Computed values

1. La24BiIn7O48 [Cm]: HSEsol total magnetic moment per formula unit 0.00 μB
2. Eu2Nb5O9 [P4/mmm]: r2SCAN (remark: the magnetic order is undecided) total magnetic moment per formula unit 13.78 μB
3. K₂Fe(TeO₄)₂·2H₂O [P1̄, no. 2]: r2SCAN+U total magnetic moment per formula unit 0.00 μB
4. Ag₂Al₂Te₃S [C2, no. 5]: HSE06+D3 total magnetic moment per formula unit 0.00 μB